Compound, Symmetry, Case, Functional, Remark, Result
calcium hafnium sulfide Ca2HfS4, "Cmmm, No. 65", at 600 K, r²SCAN, -, frequency below which heat is carried in 100 nm grains (50%) 82 cm-1; frequency below which heat is carried in 100 nm grains (90%) 191 cm-1
calcium molybdenum oxide CaMoO3, "C2/c, No. 15", -, r2SCAN+U, -, electron effective mass 6.20 electron masses
thallium copper selenide TlCuSe, "P4/nmm, No. 129", -, r2SCAN+rVV10, -, volume 22 Å³ per atom
ordered Cs0.5RbK0.5S, "P-4m2, No. 115", +2.4% uniaxial strain along [100], rev-vdW-DF2, -, volume 39 Å³ per atom
lead titanium oxide PbTi3O7, "P21/m, No. 11", "v_{Ti}, site 2e at 0.25 0.25 0.66", HSE, further charges may be stable, transition level above valence band (+2/0) 0.45 eV; transition level below conduction band (+2/0) 2.86 eV; transition level above valence band (0/-1) 0.71 eV; transition level below conduction band (0/-1) 2.60 eV; transition level above valence band (-1/-4) 0.85 eV; transition level below conduction band (-1/-4) 2.46 eV
lanthanum silver antimonide LaAgSb2, "P4/nmm, No. 129", -, GGA-PBEsol, doubtful, density of states within about 0.2 eV of the Fermi level 0.268 states/eV per atom
LaIn2Sn2 intermetallic, "Cmcm, No. 63", -, r²SCAN, -, plasma frequency 5.26 eV; rms Fermi velocity 6.80 ×10⁵ m/s; resistivity times mean free path 13.4 ×10⁻¹⁶ Ω m²; lowest plasma frequency 4.57 eV; highest plasma frequency 5.80 eV; resistivity times mean free path along best axis 11.5 ×10⁻¹⁶ Ω m²
platinum copper silicide Pt6Cu5Si, "Cmmm, No. 65", -, r²SCAN, "metallic, and in good metals electrons carry most of the heat", bulk over shear modulus 3.36; longitudinal sound speed 4.41 km/s; transverse sound speed 2.04 km/s; mean sound speed 2.30 km/s; Debye temperature 288 K; minimum lattice thermal conductivity 0.84 W/(m K)
AcRh3Sn2 intermetallic, "P6/mmm, No. 191", -, r²SCAN, -, "electrons per atom (filled shells, Ac 6d) 2.1; band centre from the Fermi level (filled shells, Ac 6d) -3.05 eV; electrons per atom (filled shells, Ac 5f) 0.5; band centre from the Fermi level (filled shells, Ac 5f) -2.92 eV; electrons per atom (filled shells, Rh 4d) 8.4; band centre from the Fermi level (filled shells, Rh 4d) -2.40 eV"
hafnium manganese silicide HfMnSi, "I4/mmm, No. 139", -, r²SCAN, -, nearest neighbours (Mn–Si) 2.46 Å; nearest neighbours (Hf–Si) 2.71 Å
ordered Hg0.75Cd0.25Se, "R3m, No. 160", -, GGA-PBEsol, -, formation energy -0.3 eV per atom
La4Bi2N2Se, "C2/m, No. 12", -, r2SCAN+rVV10, -, elastic constant (C46) -1.7 GPa
VNbMoMn, P42/mmc, -, SevenNet-l3i5 (machine-learned potential), -, bulk modulus 195 GPa
niobium arsenide NbAs, "I41md, No. 109", +2.4% biaxial strain in the (100) plane, HISS+SOC, -, "energy relative to the unstrained cell 17.69 meV/atom; mean in-plane stress, positive in tension 6.433 GPa"
Ca3GaAl intermetallic, "Cmcm, No. 63", -, r²SCAN, -, reflectance (450 nm) 50 %; reflectance (550 nm) 62 %; reflectance (633 nm) 65 %; reflectance (650 nm) 64 %
Rb2TaSBr5, "I4mm, No. 107", -, r2SCAN+rVV10, -, hole mass (in the ab plane) 2.4 m_e; hole mass (along c) 0.89 m_e